Computed values

| formula | symmetry | system | method | maximum dynamically screened moment of a d shell in the paramagnetic state [Bohr magnetons] | max. d-shell μ_inst [Bohr magnetons] | effective mass enhancement |
|---|---|---|---|---|---|---|
| CsCoS2 | Immm | -2.25% biaxial strain in the (100) plane | PBEsol+DMFT | 0.665 | 1.660 | 1.654 |
| Ni2La3N6 | #139 | on the lattice of La3Ni2O6 | PBEsol+DMFT | 0.056 | 0.944 | 1.042 |